intermetallic SrCaAuGa (space group #38); r2SCAN meta-GGA; magnitude of e²qQ/h at the Ca site 1.11 MHz; maximum calcium nuclear quadrupole resonance (NQR) frequency 0.228 MHz; electric field gradient Vzz at Ga 4.26 ×10²¹ V/m²; asymmetry parameter of the electric field gradient at Ga 0.31; magnitude of e²qQ/h at the Ga site 17.6 MHz; maximum gallium nuclear quadrupole resonance (NQR) frequency 8.96 MHz
As2 Ge1 K2 (space group #72), Ge antisite on the As site (Ge_As); r2SCAN+rVV10 with HSE06 band edges; E_ZPL (hole capture, initial charge -1) 0.95 eV; reorganisation energy λ for hole capture by a centre of charge -1 0.22 eV; average vibrational quantum for hole capture by a center of charge -1 23 meV; lower bound on the HR factor for hole capture at charge -1 9.5; classical barrier for nonradiative hole capture in charge state -1 0.62 eV; PL band maximum ħω_max for radiative capture of a VBM hole in charge state -1 0.73 eV
Li₄YPu₃S₈ (lithium yttrium plutonium sulfide) (space group #166); r2SCAN shifted to the HSE06 gap; calculated optical absorption onset relative to Eg 0.10 eV; direct optical absorption coefficient α at λ = 589 nm 0.00 per μm; theoretical maximum power conversion efficiency of a 0.5 μm thick solar cell from direct absorption 18.9 %
cubic diamond (carbon), B-vacancy complex (Va_C–B_C); HSE06 hybrid DFT; total spin moment for q = +1 0 μB; total spin moment for q = 0 1 μB; total spin moment for q = -1 2 μB; total spin moment for q = -2 1 μB
intermetallic HfCoNiAl (space group #216); r2SCAN meta-GGA; E_form -0.60 eV/atom
Gd₃Cu₂Ge₄ (gadolinium copper germanide) (space group #12); r2SCAN meta-GGA; μ_0M_s 1.40 T; spin polarisation at the Fermi level 23 %
intermetallic SrAu₂Zn₃ (space group #191); r2SCAN meta-GGA; ρλ product along the least favorable axis 14.6 ×10⁻¹⁶ Ω m²
HfVCu₂Ge₄ (hafnium vanadium copper germanide) (space group #99); r2SCAN meta-GGA; DOS at EF 0.21 per eV per atom
Po4 Ta1 Tl3 (space group #217); r2SCAN shifted to the HSE06 gap + SOC; static refractive index n(0) 3.64; high-frequency dielectric constant 13.3; RI at 589 nm 4.05; direct optical absorption onset E_onset at 1 μm⁻¹ 1.11 eV; calculated optical absorption onset relative to Eg 0.16 eV; direct optical absorption onset E_onset at 10 μm⁻¹ 1.42 eV
intermetallic Zr₂Al (space group #140); HISS (remark: without LO-TO splitting); highest phonon wavenumber at q = 0 (without LO–TO splitting) 377 cm^-1
intermetallic GaAl₅ (space group #164); r2SCAN meta-GGA; ρλ product along the least favorable axis 6.00 ×10⁻¹⁶ Ω m²
P6/mmm TaB2(10-11) on Pnma NdRhO3(100); r2SCAN+rVV10 with HSE06 band edges (remark: this method failed a lab check: a barrier's change between two metals on one substrate; 4f levels left out); barrier height ΦBn 1.03 eV; barrier height ΦBp 1.24 eV